{"formula": "PbZrO3", "sg": "Amm2, #38", "xc": "DFT (LDA)", "unit cell volume (10 atoms) [Å³]": 141.5, "volume per atom [Å³]": 14.15}
{"formula": "purple plague (AuAl2)", "sg": "Fm-3m, #225", "xc": "SevenNet-0 (machine-learned potential)", "cell volume V (12 atoms) [Å³]": 223.0}
{"formula": "SrCu2Ga2", "sg": "I4/mmm, #139", "xc": "DFT (r2SCAN)", "conventional cell volume [Å³]": 188.3, "number of formula units Z": 2}
{"formula": "Fe3Al4", "sg": "C2/m", "xc": "DFT (r2SCAN)", "unit-cell volume (42 atoms) [Å³]": 563.2}